Y₃Pd₁₂Al [P4/mmm] by r²SCAN -> reflectivity (450 nm) 56 %, reflectivity (550 nm) 52 %, reflectivity (633 nm) 49 %, reflectivity (650 nm) 48 %
TaCrIr₂ [P4/mmm] by r²SCAN -> reflectivity (450 nm) 58 %, reflectivity (550 nm) 57 %, reflectivity (633 nm) 54 %, reflectivity (650 nm) 54 %
LaAu4InAl2 [R-3m] by r²SCAN -> reflectivity (450 nm) 67 %, reflectivity (550 nm) 62 %, reflectivity (633 nm) 58 %, reflectivity (650 nm) 57 %
Sr₂Rh₄Sn₃Bi [P4̄m2] by r²SCAN -> reflectivity (450 nm) 44 %, reflectivity (550 nm) 51 %, reflectivity (633 nm) 57 %, reflectivity (650 nm) 59 %